{"formula": "V2Al5Fe", "sg": "Cmmm", "xc": "MACE-MPA-0 (machine-learned potential)", "unit-cell volume (16 atoms) [Å³]": 226.1}
{"formula": "nickel silicide NiSi2", "sg": "Fm-3m, cubic", "xc": "LDA", "unit-cell volume (Z = 4) [Å³]": 152.8, "volume per atom [Å³]": 12.74}
{"formula": "SrSn2Te3", "sg": "P-3m1", "xc": "rSCAN", "unit-cell volume (Z = 1) [Å³]": 207.4}
{"formula": "titanium silicide Ti2Si", "sg": "P-62m, hexagonal", "xc": "r2SCAN", "unit-cell volume [Å³]": 140.9, "number of formula units Z": 3}
{"formula": "hafnium niobium carbide Hf3NbC4", "sg": "Pm-3m, cubic", "xc": "PBE", "unit-cell volume (Z = 1) [Å³]": 97.68, "volume per atom [Å³]": 12.21}
{"formula": "intermetallic LaZn5", "sg": "P6/mmm, hexagonal", "xc": "LDA", "unit-cell volume [Å³]": 101.0, "number of formula units Z": 1}
{"formula": "hcp Cd", "xc": "rev-vdW-DF2", "unit-cell volume [Å³]": 43.68, "number of atoms in the cell": 2}
{"formula": "hafnium zirconium titanium nitride Hf3Zr2Ti2N7", "sg": "C2/m, monoclinic", "xc": "r2SCAN", "unit-cell volume (28 atoms) [Å³]": 313.9}
{"formula": "Ra2Ag5CmS6", "sg": "C2/m", "xc": "r2SCAN", "unit-cell volume (28 atoms) [Å³]": 679.0}
{"formula": "intermetallic Ta2TiVFe2", "sg": "C2/m, monoclinic", "xc": "r2SCAN", "unit-cell volume [Å³]": 169.3, "number of atoms in the cell": 12, "volume per atom [Å³]": 14.11}
{"formula": "magnesium zinc tin oxide MgZnSn2O6", "sg": "R3, rhombohedral", "xc": "HISS", "unit-cell volume (hexagonal axes) [Å³]": 334.1, "number of formula units Z": 3}
{"formula": "FeCoB2", "sg": "Pmn21", "xc": "PET-OMat-S (machine-learned potential)", "unit-cell volume [Å³]": 62.90, "number of formula units Z": 2}